* Tl4HgSe3 (space group Ibam): r2SCAN+rVV10 total magnetic moment 0.00 μB/formula unit
* La4Pd2O (space group I4/mmm): DFT-r2SCAN total magnetic moment 0.31 μB/formula unit
* titanium vanadium gallium nitride TiVGaN (space group P$\bar{3}$m1): DFT-r2SCAN total magnetic moment 0.00 μB/formula unit
* Li-In-Sn compound Li$_3$In$_3$Sn$_5$ (space group P6$_3$mc): r2SCAN+rVV10 total magnetic moment 0.00 μB/formula unit
* inverse spinel Mg$_2$TiO$_4$ (space group Imma): r2SCAN+rVV10 total magnetic moment 0.00 μB/formula unit
* C$_{10}$H$_{14}$CrN$_2$NaO$_8$ (space group C2/c): r2SCAN+rVV10 total magnetic moment 3.00 μB/formula unit
* beta-CsCoO$_2$: r2SCAN+U total magnetic moment 0.00 μB/formula unit
* platinum zirconium sulfide Pt$_{11}$ZrS$_{24}$ (space group R$\bar{3}$): r2SCAN+rVV10 total magnetic moment 0.00 μB/formula unit